Simulation summary

formula & symmetry & case & measured & functional & remark & result \\
\hline
Ba3GeTe4 & P4/mmm, no. 123 & - & - & r2SCAN meta-GGA & - & strong-absorption onset (α = 10 μm⁻¹) 1.383 eV; R at 589 nm 15.97 %; real part of the complex refractive index at 589 nm 1.855; extinction coefficient at 589 nm 0.824; real part of the complex refractive index at 193 nm 1.707 \\
As2Te2O9 & Cc, no. 9 & - & - & r2SCAN meta-GGA & - & powder d_eff 2.63 pm/V; largest nonlinear optical coefficient d with fundamental and second harmonic polarised in the same direction 4.70 pm/V; nonlinear optical Miller delta δ_M 0.101 pm/V \\
InYS3 & Ama2, no. 40 & - & - & r2SCAN+rVV10 shifted to the HSE06 gap & - & direct optical absorption onset E_onset at 1 μm⁻¹ 3.16 eV; calculated absorption edge offset above E_g 0.13 eV; direct optical absorption onset E_onset at 10 μm⁻¹ 3.83 eV; direct contribution to the absorption coefficient at 589 nm 0.00 per μm; ideal solar conversion efficiency of a 0.5 micron thick PV cell without phonon-assisted absorption 3.2 % \\
Y3InO6 & R-3 & electrons & - & HSE06 + spin-orbit coupling & - & maximum PF/τ at 300 K 2.8 ×10¹⁰ W/(m K² s); maximum PF/τ at 600 K 7.6 ×10¹⁰ W/(m K² s); maximum PF/τ at 900 K 13 ×10¹⁰ W/(m K² s) \\
α-PbO2-type manganese difluoride & - & - & MnF2 (P42/mnm): Néel temperature = 67 K (approximate); MnF2 (phase not stated): Curie-Weiss temperature = -82 K (body-centred tetragonal magnetic ion lattice) & r2SCAN+U & - & AFM–PM transition temperature T_N 60 K; magnetic ordering temperature in the mean-field approximation 78 K; Θ_CW -68 K; magnon bandwidth 8.6 meV; speed of the fastest magnons 2.8 km/s; slowest spin-wave velocity v_sw 2.4 km/s \\
double perovskite IrLuSr2O6 & - & for T = 300 K & - & r2SCAN meta-GGA & - & wavenumber below which vibrational modes carry 50% of the heat current 57 cm-1; wavenumber below which vibrational modes carry 90% of the heat current 157 cm-1 \\
PtCu3O6 & R3, no. 146 & for T = 300 K & - & r2SCAN meta-GGA & - & lattice thermal conductivity (κ_l) along [100] 9.7 W/m-K; κ_lat (b axis) 9.7 W/m-K; κ_L along c 9.6 W/m-K \\
CdLi2SiO4 & Pmn2_1, no. 31 & - & - & GW (G0W0@r2SCAN) & - & calculated band gap E_g 5.64 eV \\
CrTi3Se8 & R-3m & - & - & r2SCAN+rVV10 & - & main component V_zz of the EFG tensor at Cr -2.86 ×10²¹ V/m²; asymmetry parameter of the electric field gradient at Cr 0.03; size of the Cr NMR quadrupolar coupling C_Q 10.4 MHz; highest NQR transition frequency for Cr 5.19 MHz; main component V_zz of the EFG tensor at Ti -2.34 ×10²¹ V/m²; asymmetry parameter of the electric field gradient at Ti 0.05 \\
LiTiO2 & P-1 & - & - & r2SCAN+U & - & K/G 1.72; speed of sound (longitudinal) 7.29 km/s; transverse acoustic velocity 4.18 km/s; v_m 4.64 km/s; Debye temperature θ_D 652 K; amorphous limit of the lattice thermal conductivity 1.9 W/m-K \\
Ca4N2ClI & R-3m, no. 166 & (11-20) in-plane biaxial strain of +1.2% & - & HSE06 hybrid DFT & - & calculated band gap E_g 3.34 eV \\
Dy3S2Cl5 & Pnma, no. 62 & - & - & r2SCAN meta-GGA & - & electron DOS mass m_de 4.3 m_0; N_c at 300 K 2.3e+20 cm⁻³; spacing of the two lowest CBs 0.00 eV; hole effective mass 1.2 m_0; hole DOS mass m_dh 2.6 m_0; 300 K effective density of valence-band states N_V 1e+20 cm⁻³ \\
RuV3Zr2(10-11) & P6_3/mmc, no. 194 & terminated by Zr over 2 V & - & r2SCAN meta-GGA & - & WF 3.76 eV \\
CuNb2 & Fmmm, no. 69 & - & - & r2SCAN meta-GGA & - & crystal density 8.67 g/cm3; E_compound − E_competing phases 42 meV/atom; cohesive energy 5.55 eV per atom; Fermi-level density of states 0.78 per eV per atom \\
Mo2LaO6 & C2/m, no. 12 & - & - & r2SCAN+U & not an altermagnet & current spin polarization along the optimal direction 0.00 %; largest altermagnetic band splitting 0.00 eV; mean altermagnetic spin-splitting energy ⟨ΔE⟩ 0.000 eV \\
KTl2Sb & Cmcm & - & - & r2SCAN+rVV10 & - & imaginary part of the interband dielectric function at 3 eV 19; imaginary part of the interband dielectric function at 5 eV 3.2 \\